Within r²SCAN+rVV10, non-crystalline AlSiOx (Al:Si = 91:9) (remark: a learned potential made the glass) is found to have a mean Born charge of Al of 2.79 e, a mean Born charge of O of -1.83 e and a mean Born charge of Si of 3.18 e. non-crystalline tin zinc indium oxide (Zn/(Sn+Zn+In) = 0.26, In/(Sn+Zn+In) = 0.11) was studied in r²SCAN+rVV10 (remark: a learned potential made the glass), where its mean Born charge of In equals 3.33 e, its mean Born charge of O equals -2.08 e, its mean Born charge of Sn equals 4.06 e and its mean Born charge of Zn equals 2.22 e. non-crystalline SiPOx (Si:P = 88:12) was studied in r²SCAN+rVV10 (remark: a learned potential made the glass), where its mean Born charge of O equals -1.59 e, its mean Born charge of P equals 3.37 e and its mean Born charge of Si equals 3.25 e. Within r²SCAN+rVV10, amorphous Sn68Al18In14 oxide (remark: a learned potential made the glass) is found to have a mean Born charge of Al of 2.99 e, a mean Born charge of In of 3.39 e, a mean Born charge of O of -2.06 e and a mean Born charge of Sn of 4.07 e.